crystal  space group  case  method  remark  result  measured
triclinic Mg2Ga5Al2  P-1, triclinic  -  r2SCAN meta-GGA  -  width of the hyperbolic frequency range 0.00 eV; avg. Im ε_inter for λ from 800 to 2500 nm 62  -
CuZnGe2O6  C2/c  -  r²SCAN shifted to the HSE06 gap  -  refractive index for 589 nm light polarised at an angle of 31° to the a-axis 1.83; index of refraction for b-polarized light (589 nm) 1.85; refractive index (589 nm, 46° from c) 1.90  -
triclinic AgCu5Cl12  P-1, triclinic  -  r²SCAN+rVV10 shifted to the HSE06 gap  -  long-wavelength limit of the optical refractive index n_∞ 2.16; ε_∞ 4.67; real part of the complex refractive index at 589 nm 2.37; long-wavelength birefringence 0.387; birefringence at 589 nm 0.710; threshold energy for direct absorption of 1 per micrometer 1.83 eV  -
orthorhombic CaIr2O6  Pnma, orthorhombic  193Ir Mössbauer spectrum  r2SCAN meta-GGA  -  δ_IS (Ir, rel. to Ir metal) -0.21 mm/s  -
orthorhombic ZnTa2O6  Imm2, orthorhombic  (110) surface plane, terminated by a half layer of O over O and Ta  r2SCAN meta-GGA  -  Δz of surface O (positive away from the slab center) 0.36 Å  -
monoclinic RuOF2  P2_1/c, monoclinic  -  HSE06 hybrid DFT  -  calculated smallest valence-to-conduction band separation at the same k-point 2.13 eV  -
tetragonal YCo2Si2  I4/mmm, tetragonal  -  r2SCAN meta-GGA  -  enthalpy of formation -0.76 eV atom⁻¹  -
pyrite-type TiO2  Pa-3, cubic  -  DFT-LDA  doubtful: it includes the strain energy of another functional's geometry  enthalpy of formation -3.23 eV atom⁻¹  TiO2 (phase not stated): formation enthalpy = -944.7 kJ/mol (298 K)